r2SCAN+rVV10 gives α-Al(100) on D022 NbGa₃(001) a work of separation of 2.82 J/m², a shortest distance across of 2.58 Å and a contact potential of 0.00 eV.
r2SCAN+U with independent particles and HSE06's gap, where absorption reaches 1 per μm gives brunogeierite (Fe₂GeO₄) (r2SCAN+U relaxed structure) a calculated optical gap of 3.26 eV. In the lab, it shows an optical gap of 2.3 eV (spinel, single crystal, approximate, optical absorption edge).
r2SCAN+rVV10 predicts that L10 NbIr(100) on cubic LaMg(110), lattice match 3 has a work of separation of 3.76 J/m², a shortest distance across of 2.69 Å and a contact potential of 1.15 eV.
r²SCAN gives Ni₃Zr₂Si₄ [Cmce] a field gradient Vzz (Zr) of -6.45 ×10²¹ V/m², a field gradient's asymmetry (Zr) of 0.94, a quadrupole coupling size (Zr) of 27.5 MHz and a highest NQR line (Zr) of 7.33 MHz.
PBEsol predicts that CdCa₄As [P4/mmm] has an elastic constant C33 of 65.09 GPa, an elastic constant C44 of 13.64 GPa, a Drude plasma energy (mean over directions) of 2.692 eV, a Drude plasma energy (in the basal plane) of 3.109 eV, a Drude plasma energy (along c) of 1.548 eV and a resistivity times mean free path, ρλ (mean over directions) of 30.58 10⁻¹⁶ Ω m².
HSE06 predicts that Y₃BO₆ [Cmc2₁] has a calculated least direct gap of 6.13 eV and a calculated band gap with spin-orbit coupling of 6.09 eV.
HSE06 predicts that CuPt2AgAl4 [Pmmm] has a calculated band gap of 0.00 eV.
r2SCAN+rVV10 gives TaHS [P3̄m1] a resistivity times mean free path along worst axis of 409 ×10⁻¹⁶ Ω m².
r2SCAN+SOC predicts that Ga₂AlZn₆V₃ [C2/m] has an energy of formation of -0.18 eV/atom.
PBEsol predicts that Ir_Cu in chalcopyrite CuBSe₂ (site fraction 1/8) has a substitution energy of 2.51 eV.
OFR2 gives Al₂Ga₃InP₆ [P3m1] an energy of formation of -0.48 eV/atom.
HSEsol gives Pb₂TeBr₂ [P3̄m1] a calculated band gap of 2.18 eV.
r²SCAN predicts that LiKSe₂O₇ [P1̄] has an electronic permittivity by r2SCAN of 2.62.
r2SCAN+rVV10 predicts that C₄H₆N₇NaO₂ [P2₁/c] has an electron density of states mass of 6.5 m_e, an effective density of conduction states at 300 K of 4.1e+20 per cm³, a distance to the next conduction band of 0.00 eV, a hole mass of 5.8 m_e, a hole density of states mass of 11 m_e and an effective density of valence states at 300 K of 9.7e+20 per cm³.
HSE06 + SOC gives electrons in KLi6BiO6 [R-3m] a Seebeck coefficient at 600 K (doping 1e+18 per cm³) of -502 μV/K, a Seebeck coefficient at 600 K (doping 1e+19 per cm³) of -306 μV/K and a Seebeck coefficient at 600 K (doping 1e+20 per cm³) of -131 μV/K.
vdW-DF2 predicts that TaWGe [P4/nmm] has a density of states within about 0.2 eV of the Fermi level of 0.685 states/eV per atom.